First-principles data

crystal & space group & theory & result \\
\hline
CaLaY$_2$ & R3m, no. 160 & r²SCAN & plasma frequency 1.82 eV; rms Fermi velocity 2.13 ×10⁵ m/s; lowest plasma frequency 1.70 eV; highest plasma frequency 2.03 eV \\
CaYGa & Pnma, no. 62 & r²SCAN & plasma frequency 0.89 eV; rms Fermi velocity 3.26 ×10⁵ m/s; resistivity times mean free path 211 ×10⁻¹⁶ Ω m²; lowest plasma frequency 0.74 eV; highest plasma frequency 1.03 eV; resistivity times mean free path along best axis 166 ×10⁻¹⁶ Ω m² \\
ScPd$_6$Ga$_2$ & C2/m, no. 12 & r²SCAN & plasma frequency 4.82 eV; rms Fermi velocity 5.99 ×10⁵ m/s; resistivity times mean free path 13.3 ×10⁻¹⁶ Ω m²; lowest plasma frequency 4.15 eV; highest plasma frequency 5.23 eV; resistivity times mean free path along best axis 11.4 ×10⁻¹⁶ Ω m² \\
Co$_3$Te$_8$ & R$\bar{3}$, no. 148 & r²SCAN & plasma frequency 1.72 eV; rms Fermi velocity 3.81 ×10⁵ m/s; resistivity times mean free path 66.4 ×10⁻¹⁶ Ω m²; lowest plasma frequency 1.41 eV; highest plasma frequency 1.86 eV; resistivity times mean free path along best axis 58.3 ×10⁻¹⁶ Ω m² \\